ordered zinc-blende InGaAs2 (P-4m2), Pt diffusing interstitially, neutral charge state
functional: r2SCAN
migration barrier in all three dimensions: 0.67 eV

YF3, B migration by the interstitial mechanism, orthorhombic, charge -1, unpaired electrons: 2
functional: RPA+ on HSE06's orbitals
remark: In HSE06 the form with 0 unpaired electrons is 0.13 eV lower, and its own barrier is 1.29 eV; this method missed its lab check
Em in the (1 0 0) plane: 1.06 eV